formula & symmetry & system & method & remark & result \\
\hline
LiAlCl4 & P21/c & electrons & r2SCAN + SOC & - & thermoelectric power at 900 K and a carrier density of 1e+18 cm⁻³ -546 μV/K; thermoelectric power at 900 K and a carrier density of 1e+19 cm⁻³ -349 μV/K; thermoelectric power at 900 K and a carrier density of 1e+20 cm⁻³ -165 μV/K \\
orthorhombic HgPbP14 & Pnma, No. 62 & point defect Se_{P}, on the 8d position, fractional coordinates 0.14, 0.05, 0.14 & r2SCAN with HSE06 band edges & further charges may be stable & ZPL for capture of a valence-band hole (initial charge state -1) 1.46 eV; relaxation energy for hole capture in charge state -1 0.42 eV; mean phonon energy ħω for hole capture at q = -1 14 meV; lower-bound estimate of the Huang–Rhys parameter S for hole trapping in charge state -1 30.5; classical barrier for nonradiative hole capture in charge state -1 0.65 eV; photoluminescence peak energy for radiative recombination of a valence-band hole with the defect in charge state -1 1.04 eV \\
hexagonal Zr6NiTe2 & P-62m, No. 189 & - & DFT (r2SCAN) & - & Zr 4d orbital occupancy per atom 3.2; centroid of the occupied Zr 4d PDOS (E_F = 0) -1.86 eV; Ni 3d orbital occupancy per atom 8.7; centroid of the occupied Ni 3d PDOS (E_F = 0) -2.58 eV; Te 5s orbital occupancy per atom 1.6; centroid of the occupied Te 5s PDOS (E_F = 0) -13.20 eV \\
orthorhombic PrNiC2 & Amm2, No. 38 & - & DFT (r2SCAN) & - & CIELAB lightness 67; redness (a*) 2; b* value 0.00; colour coordinate C* (CIELAB) 2 \\
Li2Cu2O(SO4)2 & P42/m & - & r2SCAN+U & - & avg. Bader charge (Li) 0.92 e; avg. Bader charge (Cu) 1.26 e; avg. Bader charge (S) 4.11 e; avg. Bader charge (O) -1.40 e \\
monoclinic Li2PuSe3 & C2/m, No. 12 & - & r2SCAN shifted to the HSE06 gap & - & refractive index n (λ → ∞) 2.83; electronic contribution to the dielectric constant 8.01; n at 589 nm 2.93; long-wavelength Δn 0.340; birefringence at a wavelength of 589 nm 0.248; absorption threshold for vertical transitions at α = 1 μm⁻¹ 1.37 eV \\
trigonal CoSnTeO6 & P-31c, No. 163 & - & r2SCAN+U & - & Curie–Weiss θ -24 K \\
AlB2-type YSi2(11-20)/β-YSF(0001) stack & - & - & r2SCAN+rVV10 & this method failed a lab check: work of separation & ideal work of separation (W_sep) 0.91 J/m² \\
CuMn(PO4)2 & P21/m & at 600 K & r2SCAN+U & - & lattice thermal conductivity κ_L of an individual 100 nm crystallite along the a axis 0.85 W m⁻¹ K⁻¹; κ_L along b in a single 100 nm grain 2.4 W m⁻¹ K⁻¹; intragranular κ_lat along the c axis (grain size 100 nm) 1.8 W m⁻¹ K⁻¹ \\
Cr2Ru3Rh4 & P-1 & - & DFT (r2SCAN) & - & NN Cr–Ru separation 2.59 angstrom; NN Cr–Rh separation 2.60 angstrom; Ru–Ru nearest-neighbor distance 2.61 angstrom; NN Ru–Rh separation 2.63 angstrom \\
triclinic CsPb2ScBr8 & P-1, No. 2 & - & r2SCAN+rVV10 & - & energy above hull (E_hull) 30 meV atom⁻¹; cohesive energy E_c 3.44 eV/atom; volumetric mass density 4.99 g/cc; E_form (SOC) -1.476 eV/atom \\
cubic SrSiO3 & Pm-3m, No. 221 & point defect Co_{Sr}, in the growth regime where the defect forms most readily & r2SCAN with HSE06 band edges & further charges may be stable & energy of formation for net charge 0 with the electron chemical potential at the VBM 1.91 eV; energy of formation for net charge -1 with the electron chemical potential at the VBM 5.97 eV \\
NiAu7Zn4 & P-1 & - & DFT (r2SCAN) & - & EFG tensor eigenvalue V_zz for Ni 1.83 ×10²¹ V/m²; Ni quadrupolar asymmetry parameter η_Q 0.76; Ni quadrupolar coupling constant C_Q (absolute value) 7.17 MHz; highest NQR transition frequency for Ni 3.92 MHz \\
rhombohedral YInSe2 & R-3m, No. 166 & - & DFT-LDA & - & hole eff. mass (directional harmonic avg.) 0.192 mₑ \\
amorphous 55.1SnO2·25.4In2O3·19.6Ga2O3 & - & - & r2SCAN+rVV10 & a learned potential made the glass & electronic dielectric constant 4.21; static relative permittivity 15.2 \\
TiSi2 & P3212 & - & rMS-RPBEl & - & density of states within about 0.4 eV of the Fermi energy 0.395 states/eV per atom \\